Within r2SCAN+rVV10 shifted to the HSE06 gap, Ag2Sn3Se4 (C2/m) is found to have a calculated onset energy in excess of the band gap Eg of 0.05 eV, a lowest photon energy with direct absorption coefficient α_dir ≥ 10 μm⁻¹ of 1.26 eV, an absorption coefficient at 589 nm from direct transitions of 49 per μm and an ideal solar cell efficiency for a 0.5 μm thick absorber with direct absorption only of 14.5 %.